Computed values

HgCdSTe [R3m] by PET-MAD-S 1.6 (machine-learned potential) => cell volume V (hexagonal axes) 363.9 Å³, number of atoms in the cell 12
PbCaSe<sub>2</sub> [P4/mmm] by PET-OMAD-S (machine-learned potential) => unit cell volume (4 atoms) 108.2 Å³